Formula	Space group	Method	Result
spinel ZnGa2O4	Fd-3m	PET-OMAD-S (machine-learned potential)	cell volume V 581.2 Å³; number of atoms in the cell 56
AlLaMgO4	#39	SevenNet-l3i5+D3(BJ) (machine-learned potential)	conventional cell volume (28 atoms) 362.5 Å³
Cu2Ti5O11	P-1	r2SCAN+U	volume of the unit cell 931.0 Å³; number of formula units Z 4; volume per atom 12.93 Å³
Cr3Mn2O8	#12	r2SCAN+U	cell volume V 276.4 Å³; number of atoms in the cell 26
alpha-tungsten monoboride	-	rev-vdW-DF2	conventional cell volume 166.4 Å³; number of formula units Z 8
YLaSbTe	#160	r2SCAN+SOC	unit cell volume (hexagonal axes) 386.0 Å³; number of formula units Z 3
Cd3SSe2	#71	rev-vdW-DF2	unit cell volume (12 atoms) 270.3 Å³; volume per atom 22.52 Å³
MgZnO2	I41/amd	r²SCAN	cell volume 152.2 Å³; number of atoms in the cell 16
lutetium oxychloride	#198	r²SCAN	conventional cell volume 205.2 Å³; number of formula units Z 4
Y2B4C	#71	r²SCAN	volume of the conventional unit cell 163.1 Å³; number of formula units Z 2
Cs3AsTe3	#198	r2SCAN+rVV10	unit cell volume (Z = 4) 1364 Å³
Dy2PdGeO6	P21/c	r²SCAN	unit cell volume (20 atoms) 239.6 Å³; volume per atom 11.98 Å³
body-centered cubic sodium	-	PW91	volume of the unit cell 72.78 Å³; number of atoms in the cell 2
Ta4SiP	#124	GGA-PBEsol	conventional cell volume (12 atoms) 186.1 Å³
MoTi4N3	#194	PET-OMat-S (machine-learned potential)	volume of the conventional unit cell (16 atoms) 183.0 Å³
lithium metasilicate	#36	GGA-PBE	cell volume V 242.8 Å³; number of formula units Z 4
AlLiC	#216	HSE	volume of the unit cell 116.2 Å³; number of atoms in the cell 12
MnBi2S2Te2	R3m	rev-vdW-DF2	unit cell volume (hexagonal axes, 21 atoms) 571.5 Å³
Sc2CH2	#164	HSE06+D3(BJ)	volume of the conventional unit cell (Z = 1) 51.58 Å³
Li2NiRuAs2	Pmc21	r²SCAN	unit cell volume 175.2 Å³; number of formula units Z 2
Ti4O4TeS3	#107	r2SCAN+D3(BJ)	cell volume (Z = 2) 353.2 Å³
TbTlTe2	#166	r2SCAN+rVV10	volume of the unit cell (hexagonal axes) 409.8 Å³; number of atoms in the cell 12
MnNaCl4	#148	r2SCAN+U	volume of the unit cell (hexagonal axes, 54 atoms) 1374 Å³; volume per atom 25.45 Å³
CoPd3GeSi3	Pm	GGA-PBE	unit cell volume (Z = 1) 116.7 Å³